- CaYbAt4 in P2/m: r²SCAN+rVV10 (remark: One compound that might be among its lowest competing phases, Yb6At13 (structure by analogy, space group P-1, with 38 atoms in its primitive cell), went uncalculated, so the energy above the hull may be too low) energy above hull 0.0 meV/atom
- ZrMnIn5 in P4/mmm, #123: r2SCAN meta-GGA resistivity times mean free path along worst axis 32.7 ×10⁻¹⁶ Ω m²
- CsRbTe5 in Cm, #8: r²SCAN+rVV10 hole mass (along b) 0.23 m_e, hole mass (at 11° from the normal to the ab plane) 0.47 m_e, hole mass (at 11° from a) 0.95 m_e
- BaAg5 in P6/mmm, #191: r2SCAN meta-GGA plasma frequency 5.13 eV, rms Fermi velocity 6.25 ×10⁵ m/s, resistivity times mean free path 14.6 ×10⁻¹⁶ Ω m², lowest plasma frequency 3.94 eV, highest plasma frequency 6.93 eV, resistivity times mean free path along best axis 8.93 ×10⁻¹⁶ Ω m²
- Na2CaSnCl6 in R3, #146: DFT (PBEsol) volume 26.7 Å³ per atom
- VO in P4/nmm, #129, +2.25% shear strain between [100] and [001]: MACE-MPA-0 (machine-learned potential) (remark: doubtful: it relaxed to a cell whose proportions differ from the given one's by over 8%) lowest optical phonon at the zone centre (negative if imaginary) 78.82 cm⁻¹
- C4H6Cl4N2Te in P-1, #2: r²SCAN+rVV10 elastic constant (C11) 12.8 GPa, elastic constant (C12) 7.1 GPa, elastic constant (C13) 9.4 GPa, elastic constant (C22) 17.5 GPa, elastic constant (C23) 8.1 GPa, elastic constant (C33) 19.5 GPa
- Heusler TbAg2In: r2SCAN meta-GGA states at the Fermi level 0.33 per eV per atom
- Ba2Zn4AlGaIn2 in Amm2, #38: HSE06 hybrid DFT computed band gap 0.00 eV
- melt-quenched amorphous As36S33Se31: r²SCAN+rVV10 (remark: a learned potential made the glass; this method failed its lab check; its conductivities tend to be low) Allen-Feldman thermal conductivity (600 K) 0.157 W/(m K)
- Ag2HgGeSe4 in I-42m, #121: r2SCAN meta-GGA shear modulus 13 GPa, Young's modulus 36 GPa
- CsRbI2 in P-6m2, #187: DFT (PBEsol) volume 51.8 Å³ per atom
- Ta2RhNiCu2Al2 in P-4m2, on the lattice of Hf2RhNiCu2Al2: SG4 computed band gap 0.00 eV
- Ca2NiMnO6 in P312, #149: r²SCAN+U energy above hull 23 meV/atom, density 3.87 g/cm³
- Pt2Pd2Hg in Immm, #71: PET-OMat-S (machine-learned potential) (remark: without LO-TO splitting) highest zone-center phonon 173 cm⁻¹
- MnTa3(PO4)6 in P1, #1: r²SCAN+U mean Bader basin volume (Mn) 7.5 Å³, mean Bader basin volume (Ta) 8.9 Å³, mean Bader basin volume (P) 2.8 Å³, mean Bader basin volume (O) 16.3 Å³
- Si2S3 in R-3m, #166: rev-vdW-DF2 density of states within about 0.2 eV of the Fermi level 0.204 states/eV per atom
- Sr2Cu2ZrS5 in C2/m, #12: r²SCAN with independent particles and HSE06's gap, where absorption reaches 1 per μm (remark: by direct transitions alone, 0.26 eV above the indirect gap) photon energy at which absorption reaches 1 per μm 1.13 eV
- rhombohedral LaAlO3 in R-3c, #167, at 600 K: r2SCAN meta-GGA frequency below which heat is carried (50%) 252 cm-1, frequency below which heat is carried (90%) 501 cm-1
- BaPd2O3 in I4_1/amd, #141: r2SCAN meta-GGA rms displacement at 298 K (Ba, c) 0.086 Å, rms displacement at 298 K (Ba, perpendicular to c) 0.119 Å, rms displacement at 298 K (Pd, c) 0.068 Å, rms displacement at 298 K (Pd, perpendicular to c) 0.079 Å, rms displacement at 298 K (O, c) 0.077 Å, rms displacement at 298 K (O, perpendicular to c) 0.118 Å
- Cu2ZnSi2 in C2/m, -1% biaxial strain in the (001) plane: r2SCAN meta-GGA (remark: doubtful) energy relative to the unstrained cell 1.422 meV/atom
- Zr8CN in Fm-3m, #225: DFT-LDA (remark: doubtful: it includes the strain energy of another functional's geometry) formation energy -0.57 eV per atom
- Mg4LaGa3 in P4/mmm, #123: DFT (PBEsol) phonon-limited resistivity at 300 K 15.7 μΩ cm
- Ti2N on 3C-SiC(001): r2SCAN meta-GGA interface energy 2.14 J/m²
- Co2Ge in P-62m, #189: DFT (PBEsol) magnetic moment 0.63 μB per atom
- LiThPdGe2 in I-4m2, #119: r2SCAN meta-GGA permittivity at 633 nm (ε1) 4.5, permittivity at 633 nm (ε2) 18
- Sr4SiGeO8 in F222, #22: BLYP+D3(BJ) formation energy -3.09 eV per atom
- Ba12FeSi3S20 in Pm, #6: r²SCAN+rVV10 vibrational free energy (50 K) 34 meV/atom, vibrational free energy (100 K) 29 meV/atom, vibrational free energy (200 K) 8 meV/atom, vibrational free energy (298 K) -23 meV/atom, vibrational free energy (600 K) -160 meV/atom, vibrational free energy (1000 K) -401 meV/atom
- Ba2ScInS5 in Cmc21: r²SCAN+rVV10 rms displacement along one axis at 298 K (Ba) 0.101 Å, rms displacement along one axis at 298 K (Sc) 0.096 Å, rms displacement along one axis at 298 K (In) 0.106 Å, rms displacement along one axis at 298 K (S) 0.101 Å
- Ba3As2P4N8O6 in P-1, #2, +1.2% uniaxial strain along [001]: MACE-MPA-0 (machine-learned potential) volume 14.1 Å³ per atom
- Mg2In2Se5 in P-3m1, #164: r²SCAN+rVV10 rms displacement at 298 K (Mg, c) 0.132 Å, rms displacement at 298 K (Mg, perpendicular to c) 0.132 Å, rms displacement at 298 K (In, c) 0.130 Å, rms displacement at 298 K (In, perpendicular to c) 0.119 Å, rms displacement at 298 K (Se, c) 0.120 Å, rms displacement at 298 K (Se, perpendicular to c) 0.118 Å
- Ba3ZnIrO6 in C2/c, #15, at 300 K: r2SCAN meta-GGA median free path (heat carriers) 25 nm, median speed (heat carriers) 2.5 km/s, median lifetime (heat carriers) 8.7 ps